DFT results

Crystal & Symmetry & Functional & Result \\
\hline
Au6AlSi & C2 & DFT-r2SCAN & unit cell volume 579.5 Å³; number of atoms in the cell 32; volume per atom 18.11 Å³ \\
Ru1 Ta2 & P-3m1 & HSE12 & unit-cell volume (6 atoms) 97.29 Å³ \\